Simulation summary

- Ag2PbS2 (P-3m1): DFT (r2SCAN) magnetic moment per atom 0.00 μ_B/atom